Computed values

FeAl2TeO8 (Cmmm) by r2SCAN+U => CV,m at 50 K 8 J/(mol K), CV,m at 100 K 47 J/(mol K), CV,m at 200 K 138 J/(mol K), CV,m at 298 K 198 J/(mol K), CV,m at 600 K 266 J/(mol K), CV,m at 1000 K 287 J/(mol K)
CuAuSb (P4/nmm) by r2SCAN => distance to the convex hull 70 meV/atom, cohesive energy 3.27 eV atom⁻¹, electronic DOS g(EF) 0.39 per eV per atom, bare Sommerfeld coefficient 2.73 mJ/(mol K²), crystal density 11.34 g/cm^3, DFT+SOC formation energy 0.017 eV atom⁻¹
alpha-NaVO3 (C2/c) by r2SCAN => 50 K vibrational entropy 10.0 J/(mol K), 100 K vibrational entropy 32.5 J/(mol K), 200 K vibrational entropy 76.0 J/(mol K), 298 K vibrational entropy 110.5 J/(mol K), 600 K vibrational entropy 183.5 J/(mol K), 1000 K vibrational entropy 243.5 J/(mol K) [measured: standard entropy = 113.68 J/(mol K) (298 K)]
In2AlP2As (P-3m1) by PBEsol => wavenumber of the lowest-lying optical phonon at the Brillouin zone centre (negative if imaginary) 83.09 1/cm, isotropically averaged linear thermal expansion coefficient (TEC) at room temperature 16.34 ppm/°C, Grüneisen γ(300 K) 2.077, constant-pressure heat capacity (Cp) at room temperature 148.20 J/(mol K), absolute entropy at 298.15 K 217.68 J/(mol K)
SrYNi2Si4 (Amm2) by r2SCAN => distance to the convex hull 34 meV/atom, cohesive energy 4.93 eV atom⁻¹, electronic DOS g(EF) 0.35 per eV per atom, bare Sommerfeld coefficient 6.56 mJ/(mol K²), crystal density 4.92 g/cm^3
In4Sb3P (Pmm2) by r2SCAN+rVV10 => distance to the convex hull 25 meV/atom, cohesive energy 3.03 eV atom⁻¹, electronic DOS g(EF) 0.001 per eV per atom, bare Sommerfeld coefficient 0.024 mJ/(mol K²), crystal density 5.52 g/cm^3, DFT+SOC formation energy -0.216 eV atom⁻¹
Cs2MgZn3F12 (R-3m) by r2SCAN => distance to the convex hull 5 meV/atom, cohesive energy 3.67 eV atom⁻¹, electronic DOS g(EF) 0.27 per eV per atom, bare Sommerfeld coefficient 11.5 mJ/(mol K²), crystal density 4.35 g/cm^3
Ag2AsS2 (C2/m) by r2SCAN => distance to the convex hull 61 meV/atom, cohesive energy 3.01 eV atom⁻¹, electronic DOS g(EF) 0.13 per eV per atom, bare Sommerfeld coefficient 1.55 mJ/(mol K²), crystal density 5.15 g/cm^3 [measured: Ag2AsS2 (dervillite, P2/c): density = 5.62 g/cm³ (X-ray)]
BaCr2RuO6 (C2/m) by PET-OMat, harmonic, on a structure that the potential relaxed and DFT didn't => edge ratio ν_high/ν_low of the lowest-lying vibrational band gap predicted by an ML potential (1 for a gapless spectrum) 1.11, ZPE (MLIP) 61.6 meV/atom, harmonic lattice entropy at 298 K from ML force field phonons 200 J/(mol K)
ScRhAgIn (F-43m) by r2SCAN => distance to the convex hull 86 meV/atom, cohesive energy 4.23 eV atom⁻¹, electronic DOS g(EF) 0.55 per eV per atom, bare Sommerfeld coefficient 5.16 mJ/(mol K²), crystal density 8.68 g/cm^3
Ru2B3 (P6_3/mmc), at 15 GPa by PBEsol+DMFT => Sommerfeld constant 2.315 mJ/(mol K²)
HfNi3 (P6_3/mmc) by r2SCAN => distance to the convex hull 11 meV/atom, cohesive energy 5.57 eV atom⁻¹, electronic DOS g(EF) 0.27 per eV per atom, bare Sommerfeld coefficient 2.56 mJ/(mol K²), crystal density 11.7 g/cm^3, DFT+SOC formation energy -0.496 eV atom⁻¹
Ti2Fe3Al (P4/mmm) by r2SCAN => distance to the convex hull 105 meV/atom, cohesive energy 4.70 eV atom⁻¹, electronic DOS g(EF) 0.72 per eV per atom, bare Sommerfeld coefficient 10.14 mJ/(mol K²), crystal density 6.55 g/cm^3
Sr3Pd4Sn4 (C2/m) by r2SCAN => distance to the convex hull 26 meV/atom, cohesive energy 3.92 eV atom⁻¹, electronic DOS g(EF) 0.46 per eV per atom, bare Sommerfeld coefficient 11.9 mJ/(mol K²), crystal density 6.77 g/cm^3, DFT+SOC formation energy -0.751 eV atom⁻¹
B-Nb2O5 by r2SCAN => 50 K vibrational entropy 5.6 J/(mol K), 100 K vibrational entropy 25.9 J/(mol K), 200 K vibrational entropy 77.7 J/(mol K), 298 K vibrational entropy 124.6 J/(mol K), 600 K vibrational entropy 227.5 J/(mol K), 1000 K vibrational entropy 311.5 J/(mol K) [measured: Nb2O5 (high-temperature form, P2/m): standard entropy = 137.2 J/(mol K)]
MnPt7Si2 (I4/mmm) by r2SCAN => distance to the convex hull 0.0 meV/atom, cohesive energy 5.91 eV atom⁻¹, electronic DOS g(EF) 0.37 per eV per atom, bare Sommerfeld coefficient 8.8 mJ/(mol K²), crystal density 16.03 g/cm^3, DFT+SOC formation energy -0.646 eV atom⁻¹